Calculated properties

At the r2SCAN shifted to the HSE06 gap+SOC level, trigonal Pb₃MgTa₂O₉ (P3̄m1, No. 164) shows a refractive index at long wavelengths of 2.46, an electronic permittivity of 6.03, a refractive index at 589 nm of 2.58, a birefringence at long wavelengths of 0.009, a birefringence at 589 nm of 0.012 and a Abbe number of 16. As measured, Pb3MgTa2O9 (cubic perovskite, Pm-3m) has a refractive index of 2.475 (single crystal).
At the PET-OMAD-S (machine-learned potential) level, orthorhombic AgInAu (Ima2, No. 46) shows an energy of formation of -0.08 eV/atom.
According to r2SCAN+U, orthorhombic Cs₂PuCl₅ (Pnma, No. 62) has a mean Bader basin volume (Cs) of 40.3 Å³, a mean Bader basin volume (Pu) of 20.3 Å³ and a mean Bader basin volume (Cl) of 35.8 Å³.
At the DFT-HSE06 level, InGa5Sb4As2 (P1) shows a theoretical smallest direct gap of 0.417 eV and a hole mass (harmonic mean over directions) of 0.072 m_e.
At the SG4 level, monoclinic Ni₃Sn₄ (C2/m, No. 12) (-2.4% [100] uniaxial strain) (remark: doubtful: the average over energy may be far from the value at the Fermi level itself, and can even change the other way) shows a density of states within about 0.2 eV of the Fermi level of 0.410 states/eV per atom.
At the DFT-r2SCAN level, monoclinic Sc₆Hf₃Ge₂C₆ (C2/m, No. 12) shows a density of 6.25 g/cm³, an energy above competing phases of 62 meV/atom, a cohesive energy of 6.52 eV/atom and a states at Fermi level of 0.23 per eV per atom.
At the DFT-r2SCAN level, rhombohedral K₃GaF₆ (R3̄, No. 148) shows a distance to the next valence band of 0.00 eV.
According to PET-OMat-S (machine-learned potential), rhombohedral Hf₂CS (R3m, No. 160) has a lowest optical phonon at the zone centre (negative if imaginary) of 136.5 cm⁻¹.
According to r2SCAN+rVV10, NaCl-type GdTe has a reflectance (450 nm) of 12 %, a reflectance (550 nm) of 27 %, a reflectance (633 nm) of 51 % and a reflectance (650 nm) of 56 %.
According to DFT-r2SCAN, tetragonal BaPt₂Ge₂ (I4/mmm, No. 139) has an energy of formation of -0.77 eV/atom.
At the r2SCAN+rVV10 level, orthorhombic K₂LiTiAs₂ (Ibam, No. 72) shows a highest phonon frequency of 361 cm-1, a highest longitudinal phonon frequency at gamma of 361 cm-1, a mean phonon frequency of 172 cm-1, a Debye temperature of the mean phonon frequency of 329 K, a widest phonon gap of 12 cm-1 and a zero point energy of 31.9 meV/atom.
According to r2SCAN+rVV10, K2TlScBr6 (R3) has an electrons per atom (filled shells, K 3p) of 6.0, a band centre from the valence band top (filled shells, K 3p) of -12.37 eV, an electrons per atom (filled shells, Tl 6s) of 1.9, a band centre from the valence band top (filled shells, Tl 6s) of -3.28 eV, an electrons per atom (filled shells, Tl 6p) of 0.8 and an electrons per atom (filled shells, Sc 3d) of 1.5.
According to DFT-r2SCAN, hexagonal Mg₃RhAu₂Ga₃ (P6̄2m, No. 189) has a unscreened plasma energy of free electrons of 5.13 eV, a least unscreened plasma energy over polarisations of 4.39 eV, a lowest plasmon of 13.38 eV, a plasmonic quality −ε1/ε2 at 633 nm of 0.80, a sunlight absorbed by an opaque piece of 33 % and a daylight through a 10 nm film of 30 %.
At the DFT-PBEsol level, stannite Cu2HgSiTe4 (I-42m) shows a volume of 27.4 Å³/atom.
At the DFT-r2SCAN level, BiPd3O6 (Cmmm) shows an elastic constant (C44) of 44.4 GPa, an elastic constant (C55) of 47.5 GPa and an elastic constant (C66) of 84.2 GPa.
According to DFT-r2SCAN, monoclinic Nd₂MgSnO₆ (P2₁/c, No. 14) has a highest mode slope of 6.3 cm-1/GPa, a highest mode Gruneisen parameter of 1.51, a least Gruneisen parameter of modes from 50 cm-1 of 0.37 and a bulk modulus of 157 GPa.